Computed values

## IrSiTe (space group P2₁/c, monoclinic)
r2SCAN + spin-orbit coupling results
remark: The undoped crystal's own electrons and holes change the coefficient by 10 μV/K or more up to 10¹⁸ per cm³ at 900 K, and the second set's often at heavier doping and lower temperature too. Those values hang on the gap, and on giving electrons and holes the same relaxation time. r2SCAN usually makes a gap too narrow. HSE06 gives these bands a gap of 1.51 eV
undoped Seebeck coefficient (600 K): 399 μV/K
undoped Seebeck coefficient (900 K): 251 μV/K

## Cu₂SiP₂ (space group I4̄2d, tetragonal)
DFT-r2SCAN results
bulk modulus: 112 GPa

## Be₂Cd₂SSe₃ (space group Amm2, orthorhombic)
DFT-PBEsol results
electron effective mass: 0.16 electron masses

## Ba8IrIn2 (space group C2/m)
DFT-r2SCAN results
electrons per atom (filled shells, In 5p): 3.6
band centre from the Fermi level (filled shells, In 5p): -0.73 eV

## Zn₂AuSrSi (space group I4mm, tetragonal)
DFT-r2SCAN results
field gradient Vzz (Sr): 4.66 ×10²¹ V/m²
field gradient's asymmetry (Sr): 0.00
quadrupole coupling size (Sr): 34.4 MHz
highest NQR line (Sr): 5.73 MHz
field gradient Vzz (Zn): 2.48 ×10²¹ V/m²
field gradient's asymmetry (Zn): 0.01

## TiWSi₂C₄ (space group P3m1, trigonal), (112̄0) surface, 4.7 Å film
DFT-r2SCAN results
work function: 4.34 eV

## Bi₂LaO₄Cl (space group P4/mmm, tetragonal)
DFT-r2SCAN results
mean Bader charge (La): 2.18 e
mean Bader charge (Bi): 1.89 e
mean Bader charge (O): -1.30 e
mean Bader charge (Cl): -0.78 e

## InZrSc (space group P6₃/mmc, hexagonal)
HSEsol+SOC results
remark: doubtful: the cells may differ in a second way, such as a distortion that only some of them made, so their differences needn't come from the stated change
density of states within about 0.2 eV of the Fermi level: 1.123 states/eV per atom